{"formula": "tetragonal SrAuZn₂Sn", "sg": "I4mm", "xc": "PBEsol", "softest optical mode frequency at q = 0 (negative if unstable) [1/cm]": 38.22}
{"formula": "tetragonal Nb₂Tl", "sg": "I4/mmm", "xc": "HSE06", "softest optical mode frequency at q = 0 (negative if unstable) [1/cm]": 124.5}
{"formula": "monoclinic InGaAl₂P₂Sb₂", "sg": "P2", "case": "under biaxial strain of +2.4% in the (001) plane", "xc": "r²SCAN", "softest optical mode frequency at q = 0 (negative if unstable) [1/cm]": 62.98}
{"formula": "tetragonal Fe₂CoZn", "sg": "P4mm", "xc": "PBEsol", "softest optical mode frequency at q = 0 (negative if unstable) [1/cm]": 180.3}